compound  space group  functional  remark  formation energy [eV per atom]
As2 Sr1 Zn2  Pnma  r²SCAN  -  -0.8
Sr2CuGe2O7  P-421m  r²SCAN  -  -2.2
Ba1 Ga4 Sr2  Immm  r²SCAN  -  -0.5
Hg5 S3 Se1 Te1  R3m  HSE06  doubtful: it includes the strain energy of another functional's geometry  -0.2
As1 Cd1 Ni2 O6  P1  r2SCAN+U  -  -1.3
Li2TlBiO4  I-42m  RPA@r2SCAN  -  -1.4
Mo5 Nb5 Si6  Cm  r²SCAN  -  -0.5
RbKTiMoN4  Pca21  r²SCAN  -  -0.9
Hf1 Mo1 S3 Te1  P3m1  r2SCAN+rVV10  -  -1.1
Hg1 Pa1  P6̄m2  r²SCAN  -  0.0
Fe1 Rh2 Zn1  Fm3̄m  r²SCAN  -  -0.4
Ca1 H1 Mg1 P1  R3̄m  HSE06  doubtful: it includes the strain energy of another functional's geometry  -0.9
Ag1 Al2 Li1 Te4  I4̄  PET-OMat-S (machine-learned potential)  -  -0.5
Ag2 Ba1 Cu1 O8 V2  P1̄  r2SCAN+U  -  -1.9
Au1 Bi1 Ce1 Sb1  Pmm2  MACE-MPA-0 (machine-learned potential)  -  -0.6
Bi2 Sr1 Zn2  Fmmm  r2SCAN+rVV10  -  -0.3
Cd1 Ga4 O8 Zn1  C2/m  PBEsol  -  -1.7
CsYCuBr5  C2/c  r2SCAN+rVV10  -  -1.6
Ba4 Br3 H4 I1  I4mm  SCAN  -  -1.7
Cu3 F6 K1 O8 P3  C2/c  r²SCAN  -  -2.2
Al1 Ga4 Pt2 Sr1  Amm2  r²SCAN  -  -0.5
Mg1 Pd4 Pt1  Cmmm  r²SCAN  -  -0.4
B2 F8 Ge1  C2/m  r2SCAN+rVV10  -  -2.8
Mo1 Pd1 Se6 Zr1  P3m1  HSE06  doubtful: it includes the strain energy of another functional's geometry  -0.7